DFT results

We ran r2SCAN on Hf3N4 [#166] and found that its volume of the conventional unit cell (hexagonal axes, Z = 3) is 249.6 Å³.
We ran vdW-DF on SeBr3 [#8] and found that its cell volume V (16 atoms) is 570.7 Å³.
When ZrCu2Cs2Te4 [#21] is calculated with HSE06, the conventional cell volume (18 atoms) is 623.3 Å³.
When cubic Laves phase Ir2Gd is calculated with PBE0, the cell volume is 430.6 Å³, the number of formula units Z is 8 and the volume per atom is 17.94 Å³.